LDA run on VReS4 (P-6m2) finished: unit cell volume (Z = 1) = 94.10 Å³
LDA run on B4NP2As (Pmm2) finished: cell volume = 112.1 Å³, number of atoms in the cell = 8, volume per atom = 14.02 Å³
r2SCAN+D4 run on Ta5Ge3 (I4/mcm) finished: conventional cell volume (32 atoms) = 525.8 Å³
HSE03 run on PdGa5 (P-62m) finished: cell volume V (6 atoms) = 102.4 Å³
HSE06 run on Ag2CdSiS4 (Pmn21) finished: cell volume = 360.2 Å³, number of atoms in the cell = 16
SevenNet-l3i5 (machine-learned potential) run on SrCd2F6 (P-3m1) finished: unit-cell volume (9 atoms) = 132.9 Å³
PBEsol run on SrGeF (R-3m) finished: unit cell volume (hexagonal axes) = 369.2 Å³, number of formula units Z = 6
optB88-vdW run on ordered W0.5Mo0.5Te2 (P-6m2) finished: unit cell volume = 163.6 Å³, number of atoms in the cell = 6, volume per atom = 27.26 Å³
PBE run on Sr2Co2O5 (Ima2) finished: cell volume = 479.5 Å³, number of atoms in the cell = 36
PBEsol run on CsRbScTlCl6 (F-43m) finished: conventional cell volume = 1297 Å³, number of atoms in the cell = 40, volume per atom = 32.42 Å³
HSE06 run on NbV2 (Fd-3m) finished: unit cell volume = 355.9 Å³, number of atoms in the cell = 24, volume per atom = 14.83 Å³
r2SCAN run on Na5Tb4Si4O16F (I-4) finished: unit cell volume (60 atoms) = 726.6 Å³
r2SCAN run on SnGe2Te3 (P4/mmm) finished: volume of the conventional unit cell = 343.9 Å³, number of formula units Z = 2, volume per atom = 28.66 Å³
r2SCAN run on Hf5VC6 (C2/m) finished: volume of the unit cell (24 atoms) = 284.8 Å³, volume per atom = 11.87 Å³
PBE run on beta-ZnPd (P4/mmm) finished: unit cell volume (2 atoms) = 28.77 Å³
r2SCAN run on Mg2CdHgZnSe5 (Cm) finished: unit cell volume = 532.2 Å³, number of formula units Z = 2
r2SCAN run on Li2NiFeO4 (P21) finished: unit cell volume = 171.7 Å³, number of atoms in the cell = 16
r2SCAN-L run on Ga4PAs3 (P-4m2) finished: unit cell volume = 177.5 Å³, number of formula units Z = 1
HISS+SOC run on ordered MgSi0.5Sn0.5 (I4/mmm) finished: cell volume (8 atoms) = 162.2 Å³
r2SCAN run on orthorhombic YFeO3 (Pnma) finished: cell volume V = 224.2 Å³, number of formula units Z = 4
r2SCAN run on Li3SbSe2Te2 (Cmm2) finished: volume of the conventional unit cell (16 atoms) = 560.0 Å³
r2SCAN run on zinc-blende ZnSe (F-43m) finished: volume of the conventional unit cell = 182.1 Å³, number of atoms in the cell = 8, volume per atom = 22.76 Å³
rev-vdW-DF2 run on WReSe3Te (P3m1) finished: volume of the unit cell (6 atoms) = 131.5 Å³
r2SCAN run on Sc3Pd2Zn7 (R-3m) finished: conventional cell volume (hexagonal axes, 36 atoms) = 585.7 Å³, volume per atom = 16.27 Å³
rev-vdW-DF2 run on ZrSiTe (zirconium silicon telluride) (P4/nmm) finished: cell volume V (6 atoms) = 129.8 Å³
r2SCAN run on Sr2ZrNbO6 (C2/m) finished: volume of the conventional unit cell = 270.4 Å³, number of atoms in the cell = 20
r2SCAN+rVV10 run on Ag2CdSiSeS3 (Cm) finished: unit cell volume = 362.4 Å³, number of atoms in the cell = 16, volume per atom = 22.65 Å³
SOGGA run on NaAuC2 (P4/mmm) finished: conventional cell volume = 70.84 Å³, number of atoms in the cell = 4, volume per atom = 17.71 Å³
PBEsol run on Pt4GeSi3 (Pm) finished: unit-cell volume = 121.4 Å³, number of formula units Z = 1, volume per atom = 15.17 Å³
HSE06 run on Li2Ti3O7 (P21/m) finished: unit cell volume = 260.4 Å³, number of atoms in the cell = 24
r2SCAN run on melilite-type Na2LiBe2F7 finished: conventional cell volume = 271.9 Å³, number of atoms in the cell = 24
PET-OMAD-S+D3(BJ) (machine-learned potential) run on SrSnO3 (strontium stannate) (Imma) finished: conventional cell volume (Z = 4) = 259.5 Å³, volume per atom = 12.98 Å³